First-principles data

compound & symmetry & method & result \\
\hline
MnPt$_{7}$ & I4/mmm & PET-OMat-S (machine-learned potential) & cell volume 246.2 Å³; number of atoms in the cell 16 \\
BaMnWHfO6 & F-43m & CHGNet 0.3.0 (machine-learned potential) & cell volume 546.6 Å³; number of atoms in the cell 40; volume per atom 13.66 Å³ \\